When HoErO₂S [P3m1, no. 156] is calculated with r²SCAN, the nearest-neighbour bond length d(Er–O) is 2.24 Å, the nearest-neighbour bond length d(Ho–O) is 2.24 Å and the nearest-neighbour bond length d(Er–S) is 2.85 Å. When the Ti-Mo compound TiMo₅ [Cmmm, no. 65] is calculated with r²SCAN, the d_NN(Mo–Mo) is 2.71 Å and the nearest-neighbour bond length d(Ti–Mo) is 2.73 Å.